Formula, Symmetry, System, Method, Remark, Result
LaYGa2, "Fm-3m, cubic", -, r2SCAN, -, volume 24.8 Å³/atom
Sr2ZnSi2O7, "P-421m, tetragonal", "substitutional phosphorus impurity at the silicon site, Δμ at the growth limit of lowest defect ΔHf", r²SCAN with HSE06 band edges, -, formation energy with Fermi level in mid gap -0.01 eV
UIBrF, "R3m, rhombohedral", -, r²SCAN+rVV10, -, effective density of valence states at 300 K 2e+21 per cm³; distance to the next valence band of its spin 0.08 eV; distance to the valence top of the other spin 2.20 eV
CaRhN, "P4/mmm, tetragonal", -, PET-MAD-S 1.6 (machine-learned potential), without LO-TO splitting, highest zone-center phonon 816 cm-1
Rh3B, Cmcm, -, r2SCAN, -, plasma frequency 4.80 eV; rms Fermi velocity 3.39 ×10⁵ m/s; resistivity times mean free path 7.92 ×10⁻¹⁶ Ω m²; lowest plasma frequency 3.82 eV; highest plasma frequency 6.20 eV; resistivity times mean free path along best axis 5.16 ×10⁻¹⁶ Ω m²
YNb2Pd9, P4/mmm, -, r²SCAN + SOC, -, "orbital moments (spins along a, Nb) -0.027 μB"
La6Co3Te, "P21/m, monoclinic", -, r2SCAN, -, resistivity times mean free path along worst axis 62.1 ×10⁻¹⁶ Ω m²
Rh10BP4, "R-3m, rhombohedral", -, r2SCAN, -, reflectance (450 nm) 52 %; reflectance (550 nm) 49 %; reflectance (633 nm) 51 %; reflectance (650 nm) 53 %
CaAl2O4, P21/m, La on Ca's site, r²SCAN with HSE06 band edges, further charges may be stable, unpaired electrons (charge +1) 0.00; unpaired electrons (charge 0) 1
Pt2AuAg8, "C2/m, monoclinic", "(001) surface, 12.2 Å thick layer", PBEsol, -, work function 4.61 eV
Y3Pt12Sb, P4/mmm, -, r2SCAN, -, plasma frequency 2.97 eV; rms Fermi velocity 3.34 ×10⁵ m/s; resistivity times mean free path 21.4 ×10⁻¹⁶ Ω m²; lowest plasma frequency 2.42 eV; highest plasma frequency 3.21 eV; resistivity times mean free path along best axis 19.1 ×10⁻¹⁶ Ω m²
MnAl2VSe5, "Pm, monoclinic", -, r2SCAN, -, shear modulus 16 GPa; Young's modulus 41 GPa
La3Mg3Ni2, C2/m, -, r2SCAN, -, volume 25.2 Å³/atom
NbRhCo4, F-43m, -, r2SCAN, -, formation energy -0.17 eV/atom
Sr2CaPd, Pnma, -, r2SCAN, -, field gradient Vzz (Sr) 2.86 ×10²¹ V/m²; field gradient's asymmetry (Sr) 0.66; quadrupole coupling size (Sr) 21.1 MHz; highest NQR line (Sr) 3.39 MHz; field gradient Vzz (Ca) -2.97 ×10²¹ V/m²; field gradient's asymmetry (Ca) 0.20
TiWP2, "Imm2, orthorhombic", -, r2SCAN, -, shear modulus 120 GPa; Young's modulus 300 GPa
elpasolite K2NaCuF6, -, -, r2SCAN, -, energy above hull 0.0 meV/atom; cohesive energy 3.80 eV/atom; density 3.37 g/cm³
Rb2CoI4, P21/m, -, r²SCAN+U+rVV10 shifted to the HSE06 gap, -, onset of direct absorption at 1 per μm 3.49 eV; calculated onset above band gap 0.11 eV; onset of direct absorption at 10 per μm 3.79 eV; direct absorption at 589 nm 0.00 per μm; efficiency of an ideal solar cell 0.5 μm thick by direct absorption 1.3 %
C14H11ClN2OS, "P-1, triclinic", -, r²SCAN+rVV10, -, mean Bader charge (C) 0.17 e; mean Bader charge (H) 0.15 e; mean Bader charge (O) -1.22 e; mean Bader charge (N) -1.32 e; mean Bader charge (S) 0.06 e; mean Bader charge (Cl) -0.27 e
Sr16V12O39, P1, -, r²SCAN+U, -, "electrons per atom (filled shells, V 3d) 3.0; band centre from the valence band top (filled shells, V 3d) -3.80 eV; electrons per atom (filled shells, O 2p) 5.1; band centre from the valence band top (filled shells, O 2p) -3.86 eV"
Zr3PdPt2Zn3In3, Imm2, at 5 GPa, r2SCAN, -, lowest optical phonon at the zone centre (negative if imaginary) 36.64 cm⁻¹
Ta2Si3C4Ge, "R3m, rhombohedral", pressure: 6 GPa, PET-OMat-S (machine-learned potential), -, lowest optical phonon at the zone centre (negative if imaginary) 38.14 cm⁻¹
Ga2Al4O9, P-3c1, -, r2SCAN, -, formation energy -2.89 eV/atom
TiAlO3, Pnma, -, SCAN, -, largest spin moment on one atom 0.922 μB
Ni6Si2B, P-62m, -, r2SCAN, -, permittivity at 633 nm (ε1) 4.4; permittivity at 633 nm (ε2) 21
Pb5Se4Te, "C2/m, monoclinic", -, r2SCAN, -, formation energy -0.64 eV/atom
Ga3BP3Bi, "Amm2, orthorhombic", -, r²SCAN+D3(BJ), -, lowest optical phonon at the zone centre (negative if imaginary) 66.89 cm⁻¹
ZrTa2C2, "Immm, orthorhombic", -, r2SCAN, -, states at the Fermi level 0.29 per eV per atom
MnP-type FeP, -, "(101) surface, outermost layer P, subsurface P and 2 Fe", r2SCAN, -, surface energy 1.77 J/m2
CaNi6Si4, P-6m2, -, r2SCAN, "metallic, and in good metals electrons carry most of the heat", electronic thermal conductivity by Wiedemann Franz at 300 K 29 W/(m K); bulk over shear modulus 2.38; longitudinal sound speed 6.63 km/s; transverse sound speed 3.44 km/s; mean sound speed 3.85 km/s; Debye temperature 494 K; minimum lattice thermal conductivity 1.4 W/(m K)
La2US5, Pnma, -, r2SCAN, -, bulk over shear modulus 1.90; longitudinal sound speed 4.55 km/s; transverse sound speed 2.53 km/s; mean sound speed 2.82 km/s; Debye temperature 292 K; minimum lattice thermal conductivity 0.65 W/(m K)
La4Pt4SbP3, "Imm2, orthorhombic", keeping the La4Pt4SbAs3 lattice, PBEsol, -, density of states within about 0.4 eV of the Fermi level 0.406 states/eV per atom